[r2SCAN] CoCuPt2 (space group P4/mmm): elastic constant (C11) = 404 GPa, elastic constant (C12) = 113 GPa, elastic constant (C13) = 175 GPa, elastic constant (C33) = 279 GPa, elastic constant (C44) = 111 GPa, elastic constant (C66) = 55.0 GPa
[PET-OMat-S (machine-learned potential)] Ta2AgO6 (space group P-1): shear modulus (Hill average) = 46.68 GPa, Young's modulus (Hill average) = 120.6 GPa, Poisson's ratio (Hill average) = 0.291, longitudinal speed of sound in a polycrystal = 4.582 km/s, transverse speed of sound in a polycrystal = 2.486 km/s, elastic Debye temperature = 344.1 K
[r2SCAN+rVV10] YPO4·2H2O (space group C2/c): mean Bader basin volume (Y) = 12.0 Å³, mean Bader basin volume (H) = 1.5 Å³, mean Bader basin volume (P) = 2.7 Å³, mean Bader basin volume (O) = 15.5 Å³
[r2SCAN] Na4O8PaPd3 (space group C2/m): formation energy = -1.7 eV/atom